Simulation summary

Formula, Space group, System, Theory, Remark, Result
cubic Mg₃NBi, Pm3̄m, -, DFT (PBEsol), -, lowest optical phonon at the zone centre (negative if imaginary) 138.3 cm⁻¹; birefringence (extraordinary less ordinary index) 0.000
Na3InBr6, P-31c, -, hybrid DFT (HSE06), -, calculated least direct gap 4.12 eV; calculated band gap with spin-orbit coupling 3.96 eV; calculated least direct gap with spin-orbit coupling 3.96 eV
ScAl₃(100) [Pm3̄m] deposited on Mg₃Sb₂(101̄1) [P3̄m1], -, -, r²SCAN+rVV10 with HSE06 band edges, this method failed a lab check: a barrier's change between two metals on one substrate, electron barrier -0.14 eV; hole barrier 0.66 eV
triclinic Zr₄Ni, P1̄, -, DFT (r2SCAN), -, bulk modulus 102 GPa
tetragonal Ba₂AuInO₄, P4/mmm, electron transport, r²SCAN with spin–orbit coupling, -, highest power factor over relaxation time (300 K) 14 ×10¹⁰ W/(m K² s); highest power factor over relaxation time (600 K) 35 ×10¹⁰ W/(m K² s); highest power factor over relaxation time (900 K) 55 ×10¹⁰ W/(m K² s)
monoclinic Ba₂Mo₃O₁₀, C2/m, -, r²SCANh, -, formation energy -2.5 eV per atom
Mn3Fe2Si3, P63/mcm, (0001) surface, DFT (r2SCAN), -, adsorption energy of H by r2SCAN -0.75 eV; adsorption energy of S by r2SCAN -1.84 eV; adsorption energy of H less that of S by r2SCAN 1.09 eV
orthorhombic Ba₂MgBi₂, Cmc2₁, electron transport, HSE06 with spin–orbit coupling, -, highest power factor over relaxation time (300 K) 3.4 ×10¹⁰ W/(m K² s); highest power factor over relaxation time (600 K) 9.2 ×10¹⁰ W/(m K² s)
orthorhombic CaY₂Se₄, Imma, at 300 kelvin, r²SCAN+rVV10, -, frequency below which heat is carried (50%) 47 cm-1; frequency below which heat is carried (90%) 133 cm-1
weberite-type Sm₃TaO₇, C222₁, -, DFT (r2SCAN), -, field gradient Vzz (Ta) 27.1 ×10²¹ V/m²; field gradient's asymmetry (Ta) 0.14; quadrupole coupling size (Ta) 2076 MHz; highest NQR line (Ta) 444 MHz
rhombohedral SrCaAsBr, R3m, -, r²SCAN+rVV10, -, electron mass (in the ab plane) 0.45 m_e; electron mass (along c) 0.46 m_e
tetragonal La₂Pt₃CuAs₄, P4̄m2, -, DFT (r2SCAN), -, "electrons per atom (filled shells, La 5d) 2.1; band centre from the Fermi level (filled shells, La 5d) -3.19 eV; electrons per atom (filled shells, La 4f) 0.2; band centre from the Fermi level (filled shells, La 4f) -1.99 eV; electrons per atom (filled shells, Pt 5d) 8.8; band centre from the Fermi level (filled shells, Pt 5d) -4.08 eV"